Mn2NiAuN (P4/mmm) by r2SCAN => volume dependence of the magnetic moment, ∂ln m/∂ln V 0.63, bulk modulus 155 GPa
D022-MgAl3 by r2SCAN => unscreened plasma frequency 9.96 eV, root-mean-square Fermi velocity 13.4 ×10⁵ m/s, ρ·λ 6.84 ×10⁻¹⁶ Ω m², minimum plasma frequency 9.88 eV, plasma frequency along the direction where it is highest 10.12 eV, resistivity × MFP along the best axis 6.81 ×10⁻¹⁶ Ω m²